{"formula": "Li2CuVS4", "sg": "P-42m", "xc": "r2SCAN+rVV10", "E_form [eV per atom]": -1.05}
{"formula": "ScMnPd6", "sg": "Fm-3m", "xc": "DFT-PBE", "E_form [eV per atom]": -0.52}